{"formula": "CNNbZr", "sg": "Pmm2, orthorhombic", "xc": "DFT-r2SCAN", "EPC constant λ": 0.379, "electron MFP at 300 K [nm]": 9.489}
{"formula": "InPt2Sr2", "sg": "Immm, orthorhombic", "xc": "DFT-PBEsol", "EPC constant λ": 0.345, "electron MFP at 300 K [nm]": 8.215}
{"formula": "MoZn7", "sg": "Fm-3m, cubic", "xc": "DFT-PBEsol", "EPC constant λ": 0.254, "electron MFP at 300 K [nm]": 11.02}
{"formula": "MgPt6Cu", "sg": "Fm-3m", "xc": "DFT-r2SCAN", "EPC constant λ": 0.435, "electron MFP at 300 K [nm]": 8.605}